DFT results

* Ag2HgGeS4 [#7]: r2SCAN ionisation energy of a hydrogen-like donor 11.9 meV, orbit radius of a donor electron in the hydrogenic model 47.3 Å, static dielectric constant for point-charge screening 12.8
* Bi2Ge3O9 [#176]: r2SCAN ionisation energy of a hydrogen-like donor 160.6 meV, orbit radius of a donor electron in the hydrogenic model 4.4 Å, static dielectric constant for point-charge screening 10.7